We ran HSE06 on ScCuZnP₂ (P3m1, No. 156) (temperature: 300) and found that its lattice thermal conductivity along c at 300 K by the Boltzmann equation in HSE06 is 3.06 W/(m K).
When CsZn₂GeP₃ (Ama2, No. 40) (temperature: 300) is calculated with HSE06, the lattice thermal conductivity along c at 300 K by the Boltzmann equation in HSE06 is 2.99 W/(m K).